Computed values

HfMgSe<sub>3</sub> in R-3, #148 | DFT-r2SCAN | volume of the conventional unit cell (hexagonal axes) 718.8 Å³ | number of atoms in the cell 30
BiAuCsAs in Cmc2<sub>1</sub>, #36 | r²SCAN+rVV10 | conventional cell volume (16 atoms) 560.6 Å³ | volume per atom 35.04 Å³
SbPO<sub>5</sub> in C2/c, #15 | DFT (LDA) | cell volume V 343.2 Å³ | number of formula units Z 4
SnGa<sub>4</sub>Se<sub>8</sub> in R3m, #160 | DFT-r2SCAN | volume of the unit cell (hexagonal axes) 926.9 Å³ | number of atoms in the cell 39
ordered Mg<sub>0.5</sub>Zn<sub>0.5</sub>O in Cm, #8 | rigid-ion Morse (force field) | volume of the unit cell (24 atoms) 284.2 Å³
Fr2KSbBr6 in Fm-3m | r²SCAN+rVV10 | cell volume 1595 Å³ | number of atoms in the cell 40
rutile hafnia | MACE-MPA-0 (machine-learned potential) | unit cell volume (6 atoms) 76.42 Å³
Li<sub>7</sub>AsF<sub>4</sub> in I4/mmm, #139 | DFT-r2SCAN | unit-cell volume (24 atoms) 253.7 Å³
Au6Si2O7 in C2/m | DFT-r2SCAN | volume of the unit cell 1352 Å³ | number of formula units Z 6
Mn2NiAl3 in P4/mmm | MACE-MPA-0 (machine-learned potential) | volume of the conventional unit cell (Z = 1) 77.57 Å³
Ta<sub>2</sub>BSe<sub>2</sub> in R-3m, #166 | r²SCAN+D3(BJ) | cell volume V (hexagonal axes, 15 atoms) 265.5 Å³
KIn4I5 in I4/m | r²SCAN+rVV10 | unit-cell volume 827.0 Å³ | number of formula units Z 2 | volume per atom 41.35 Å³
BiIO<sub>7</sub>Se in P2<sub>1</sub>/c, #14 | r²SCAN+rVV10 | unit cell volume (40 atoms) 539.6 Å³
CuCoTi<sub>6</sub> in P-6m2, #187 | DFT-PBE | unit-cell volume 123.2 Å³ | number of atoms in the cell 8 | volume per atom 15.40 Å³
ZnAuCuGeS<sub>4</sub> in I-4, #82 | DFT-PBEsol | conventional cell volume 310.4 Å³ | number of atoms in the cell 16 | volume per atom 19.40 Å³
B<sub>5</sub>P<sub>3</sub>Sb<sub>2</sub> in R3m, #160 | DFT-r2SCAN | cell volume V (hexagonal axes, 30 atoms) 425.3 Å³ | volume per atom 14.18 Å³
MoSc<sub>2</sub>B<sub>6</sub> in P6/mmm, #191 | r²SCAN+rVV10 | conventional cell volume 83.99 Å³ | number of formula units Z 1
Fe<sub>7</sub>Sb<sub>10</sub>O<sub>18</sub>Br<sub>8</sub> in P-1, #2 | r²SCAN+U+rVV10 | volume of the conventional unit cell 809.3 Å³ | number of atoms in the cell 43
CsSi3As3 in Pbam | DFT-r2SCAN | conventional cell volume 784.8 Å³ | number of formula units Z 4
beta-tin monoselenide | vdW-DF3-opt2 | unit cell volume (8 atoms) 212.5 Å³ | volume per atom 26.56 Å³
AlTaNi<sub>2</sub> in Fm-3m, #225 | DFT-PBEsol | unit cell volume 207.4 Å³ | number of atoms in the cell 16
Mn<sub>5</sub>Ge<sub>3</sub> in I4/mcm, #140 | DFT-r2SCAN | volume of the unit cell 451.0 Å³ | number of formula units Z 4
Mo<sub>5</sub>Ta in Cmmm, #65 | DFT-r2SCAN | unit cell volume 191.7 Å³ | number of formula units Z 2
Al<sub>9</sub>Ta<sub>2</sub>Ti in Fmmm, #69 | PET-OMat-S (machine-learned potential) | unit cell volume 765.3 Å³ | number of atoms in the cell 48
cubic perovskite CuLaO<sub>3</sub> | TM | volume of the unit cell (Z = 1) 56.97 Å³
dolomite CaMg(CO3)2 in R-3 | r²SCAN+rVV10 | cell volume V (hexagonal axes, 30 atoms) 315.3 Å³
Au<sub>3</sub>Co in Pm-3m, #221 | DFT-HSE06 (remark: not the ground state) | volume of the unit cell (4 atoms) 66.08 Å³ | volume per atom 16.52 Å³
FeSr<sub>2</sub>O<sub>3</sub>Br in P4/nmm, #129 | DFT-r2SCAN | conventional cell volume (14 atoms) 240.2 Å³ | volume per atom 17.16 Å³
SrTiO<sub>3</sub> (STO) in P4mm, #99 | rigid-ion Morse (force field) (remark: doubtful) | conventional cell volume 60.36 Å³ | number of atoms in the cell 5 | volume per atom 12.07 Å³
S (sulfur) in P3<sub>2</sub>21, #154 | r²SCAN+rVV10 | unit cell volume 213.8 Å³ | number of atoms in the cell 9
Bi<sub>2</sub>MgO<sub>5</sub> in Cmcm, #63 | PET-MAD-S 1.6 (machine-learned potential) | volume of the conventional unit cell 497.0 Å³ | number of formula units Z 4
Ni<sub>2</sub>Au<sub>3</sub>Sr in P6/mmm, #191 | DFT-r2SCAN | volume of the unit cell 110.2 Å³ | number of formula units Z 1